lanthanum hafnium oxide pyrochlore, hafnium on the lanthanum site (Hf_La) / r2SCAN with HSE06 band edges / no. of unpaired electrons for defect charge +1: 0.00 / no. of unpaired electrons for defect charge 0: 1 / no. of unpaired electrons for defect charge -2: 1 / no. of unpaired electrons for defect charge -3: 0.00
Ca2Pt4Sb3Zn (P-4m2) / r²SCAN / theoretical energy band gap: 0.0 eV
MoSi (Pm-3m) / GW (G₀W₀@PBE) / theoretical energy band gap: 0.0 eV
O12Tb5V2 (P-1) / r2SCAN+U (remark: 4f levels left out) / energy above the convex hull: 9 meV/atom / crystal density: 7.38 g/cm^3 / total magnetic moment μ_tot excluding 4f electrons: 0.00 μB per formula unit